DFT results

Calculations on RbBeTiSe3 in P21/m with r2SCAN+rVV10 yield a volume of the conventional unit cell of 291.2 Å³, a number of atoms in the cell of 12 and a volume per atom of 24.27 Å³.
Calculations on Sn3GeTeSe3 in Cm with GGA-PBEsol yield a unit cell volume of 429.1 Å³ and a number of atoms in the cell of 16.
With r²SCAN, we obtain for Ce20BiO42 in P-3 a cell volume V (63 atoms) of 844.8 Å³ and a volume per atom of 13.41 Å³.
Calculations on LuAP (LuAlO3) in C2/m with MACE-MPA-0+D3(BJ) (machine-learned potential) yield a unit cell volume (Z = 4) of 223.2 Å³ and a volume per atom of 11.16 Å³.
Calculations on CdGa4Bi4Te in R3m with r²SCAN yield a cell volume (hexagonal axes) of 980.5 Å³ and a number of formula units Z of 3.
Calculations on C40 vanadium disilicide in P6_222 with DFT-LDA yield a cell volume of 109.7 Å³ and a number of atoms in the cell of 9.
Calculations on Ta5NbC6 in P-62m with PET-OMAD-S (machine-learned potential) yield a conventional cell volume of 143.6 Å³ and a number of formula units Z of 1.
With PET-OMat-S (machine-learned potential), we obtain for FeGaGe in Fddd a volume of the unit cell of 695.2 Å³, a number of atoms in the cell of 48 and a volume per atom of 14.48 Å³.
With r²SCAN, we obtain for Lu6Zn5Si in Cmmm a cell volume of 493.3 Å³, a number of atoms in the cell of 24 and a volume per atom of 20.56 Å³.
With PET-OMAD-S (machine-learned potential), we obtain for Al5PSb4 in I-4 a cell volume V of 541.2 Å³ and a number of formula units Z of 2.
Calculations on CoFeB in Ima2 with BLYP yield a cell volume V of 112.2 Å³, a number of formula units Z of 4 and a volume per atom of 9.351 Å³.
Calculations on Mn2FeN3 in Cmcm with r²SCAN yield a conventional cell volume of 253.0 Å³ and a number of atoms in the cell of 24.
Calculations on TcAs4 in Cc with r²SCAN yield a cell volume V of 776.4 Å³ and a number of formula units Z of 8.
Calculations on WC-type ruthenium monoboride with GGA-PBEsol yield a cell volume of 19.84 Å³ and a number of formula units Z of 1.
Calculations on palladium silicide (Pd2Si) in P6_3/mmc with r²SCAN yield a cell volume V of 84.90 Å³ and a number of formula units Z of 2.
Calculations on Ba2SrZr2TiO9 in P-3m1 with GGA-PBEsol yield a conventional cell volume (15 atoms) of 205.4 Å³ and a volume per atom of 13.69 Å³.
Calculations on Ti2N2O in Cc with GGA-PBE yield a volume of the conventional unit cell of 212.7 Å³ and a number of atoms in the cell of 20.
Calculations on SnPO3Cl3 in P-1 with r²SCAN yield a cell volume of 1642 Å³, a number of formula units Z of 8 and a volume per atom of 25.66 Å³.
Calculations on AgCu2Al4 in I4mm with GGA-PBEsol yield a unit cell volume of 204.4 Å³, a number of formula units Z of 2 and a volume per atom of 14.60 Å³.
Calculations on In2Ga2NP2As in Pmm2 with OFR2 yield a cell volume of 164.2 Å³ and a number of atoms in the cell of 8.
Calculations on Ca2HgO3 in P-3m1 with r²SCAN yield a cell volume of 84.49 Å³ and a number of formula units Z of 1.
Calculations on PbGe(PO4)2 in C2/m with r²SCAN yield a unit cell volume of 297.8 Å³, a number of formula units Z of 2 and a volume per atom of 12.41 Å³.
Calculations on LiAgHgSiS4 in Pc with SevenNet-l3i5 (machine-learned potential) yield a cell volume V (Z = 2) of 356.4 Å³.
With MACE-MPA-0 (machine-learned potential), we obtain for CGeSi6 in Cm a unit cell volume (Z = 2) of 286.2 Å³.